HfW2TiO8 [P2/m] / r2SCAN / unit cell volume: 136.9 Å³ / number of formula units Z: 1
TaMo2PtSe8 [P2/m] / GFN1-xTB (tight binding) / unit cell volume (Z = 1): 222.8 Å³
Mo2N [I41/amd] / revPBE+D3 / unit cell volume: 139.4 Å³ / number of formula units Z: 4 / volume per atom: 11.62 Å³
Ba3Sc4O9 [R-3m] / PBE0 / unit cell volume (hexagonal axes, 48 atoms): 688.3 Å³